DFT results

- hexagonal TaNi3 [P6_3/mmc]: r2SCAN intrinsic resistivity at 300 K 34 μΩ-cm
- monoclinic Sr2VN3 [C2/c], silicon-on-vanadium substitution: r²SCAN with HSE06 band edges (remark: further charges may be stable) no-phonon line energy for electron trapping by the defect in charge state 0 1.88 eV, structural relaxation energy after a defect of charge 0 captures an electron 0.46 eV, average phonon energy for electron capture in charge state 0 62 meV, lower-bound estimate of the Huang–Rhys parameter S for electron trapping in charge state 0 7.5, classical electron capture barrier for charge state 0 1.09 eV, luminescence band maximum for radiative capture of an electron by the defect with charge 0 1.41 eV
- Li2SiO3 [Cmc21], holes: HSE06+SOC Seebeck coefficient at 900 K and a carrier concentration of 1e+18 cm⁻³ 831 μV K⁻¹, Seebeck coefficient at 900 K and a carrier concentration of 1e+19 cm⁻³ 633 μV K⁻¹, Seebeck coefficient at 900 K and a carrier concentration of 1e+20 cm⁻³ 435 μV K⁻¹, Seebeck coefficient at 900 K and a carrier concentration of 1e+21 cm⁻³ 240 μV K⁻¹
- Rb3Lu(BO3)2 [P-3m1]: r²SCAN shifted to the HSE06 gap direct absorption onset at α = 1 μm⁻¹ 5.26 eV, calculated onset energy in excess of the band gap Eg 0.92 eV, direct absorption onset at α = 10 μm⁻¹ 7.78 eV, α_dir(589 nm) 0.00 per μm, theoretical maximum power conversion efficiency of a 0.5 μm thick solar cell from direct absorption 0.0 %